Simulation summary

hexagonal Cs3Mo2Br9 (P6_3/mmc) by r2SCAN+U+rVV10 → rms displacement along one axis at 298 K (Cs) 0.168 Å, rms displacement along one axis at 298 K (Mo) 0.126 Å, rms displacement along one axis at 298 K (Br) 0.154 Å
FeB-type TiSi (Pnma) by DFT-r2SCAN → rms displacement along one axis at 298 K (Ti) 0.061 Å, rms displacement along one axis at 298 K (Si) 0.062 Å
monoclinic NaVO2 (C2/m) by r2SCAN+U → rms displacement along one axis at 298 K (Na) 0.087 Å, rms displacement along one axis at 298 K (V) 0.060 Å, rms displacement along one axis at 298 K (O) 0.070 Å
tetragonal CaF2 (P4_2/mnm) by DFT-r2SCAN → rms displacement along one axis at 298 K (Ca) 0.102 Å, rms displacement along one axis at 298 K (F) 0.137 Å
hexagonal BaZrSi3O9 (P-6c2) by DFT-r2SCAN → rms displacement along one axis at 298 K (Ba) 0.111 Å, rms displacement along one axis at 298 K (Zr) 0.069 Å, rms displacement along one axis at 298 K (Si) 0.069 Å, rms displacement along one axis at 298 K (O) 0.096 Å
rhombohedral Sr6P3N (R-3) by r2SCAN+rVV10 → rms displacement along one axis at 298 K (Sr) 0.118 Å, rms displacement along one axis at 298 K (P) 0.119 Å, rms displacement along one axis at 298 K (N) 0.113 Å
alpha-BaCu2Se2 by DFT-r2SCAN → rms displacement along one axis at 298 K (Ba) 0.099 Å, rms displacement along one axis at 298 K (Cu) 0.133 Å, rms displacement along one axis at 298 K (Se) 0.094 Å
BaVOF4 (Fdd2) by r2SCAN+U → rms displacement along one axis at 298 K (Ba) 0.107 Å, rms displacement along one axis at 298 K (V) 0.089 Å, rms displacement along one axis at 298 K (O) 0.135 Å, rms displacement along one axis at 298 K (F) 0.127 Å